Simulation summary

r2SCAN gives monoclinic Ag5Cu in No. 12 a N(E_F) of 0.26 per eV per atom.
r2SCAN predicts that orthorhombic Ni2BaGe in No. 59 has a N(E_F) of 0.48 per eV per atom.